[DFT-r2SCAN] LiO4ScSi [Pnma, No. 62]: vibrational free energy (50 K) = 83 meV/atom, vibrational free energy (100 K) = 82 meV/atom, vibrational free energy (200 K) = 77 meV/atom, vibrational free energy (298 K) = 64 meV/atom, vibrational free energy (600 K) = -6 meV/atom, vibrational free energy (1000 K) = -152 meV/atom
[DFT-r2SCAN] F6Ga2Si [Pnnm, No. 58]: field gradient Vzz (Ga) = -4.03 ×10²¹ V/m², field gradient's asymmetry (Ga) = 0.04, quadrupole coupling size (Ga) = 16.6 MHz, highest NQR line (Ga) = 8.33 MHz, field gradient Vzz (Si) = -0.139 ×10²¹ V/m², field gradient's asymmetry (Si) = 0.84
[DFT-HSE06] O12Sc6Se [R-3, No. 148]: calculated least direct gap = 4.55 eV, calculated band gap with spin-orbit coupling = 4.55 eV
[DFT-r2SCAN] CaSi3Y [Cmcm, No. 63]: electrons per atom (filled shells, Y 4d) = 2.3, band centre from the Fermi level (filled shells, Y 4d) = -2.73 eV, electrons per atom (filled shells, Si 3p) = 3.1, band centre from the Fermi level (filled shells, Si 3p) = -3.95 eV
[DFT-r2SCAN] pyrite-type nickel diselenide [Pa-3, No. 205]: distance to the next valence band of its spin = 0.00 eV
[r²SCAN+rVV10] C16H19BrO3S [P-1, No. 2]: electrons per atom (filled shells, S 3p) = 1.6, band centre from the valence band top (filled shells, S 3p) = -7.15 eV, electrons per atom (filled shells, Br 4p) = 5.0, band centre from the valence band top (filled shells, Br 4p) = -2.50 eV
[r²SCAN+SOC] TaGe2 (tantalum digermanide) [P4/nmm, No. 129]: density of states within about 0.2 eV of the Fermi level = 0.358 states/eV per atom
[DFT-r2SCAN] Lu5O24Y11 [P1, No. 1]: bulk over shear modulus = 2.24, longitudinal sound speed = 6.21 km/s, transverse sound speed = 3.28 km/s, mean sound speed = 3.67 km/s, Debye temperature = 447 K, minimum lattice thermal conductivity = 1.2 W/(m K)
[DFT-r2SCAN] Ca2Cu5Zn12 [R-3m]: states at the Fermi level = 0.30 per eV per atom
[DFT-r2SCAN] MgIrO4 [P2/c]: net magnetic moment = 0.00 μB per atom
[r²SCAN+rVV10] Sc2Te3 (scandium(III) telluride) [Fddd, No. 70], point defect V_{Te} (q = 0), site 32h at 0.12 0.37 0.54, Te-rich: formation energy = 2.97 eV
[r²SCAN+U+rVV10] GeO3Ti [I4/m, No. 87]: formation energy = -2.37 eV per atom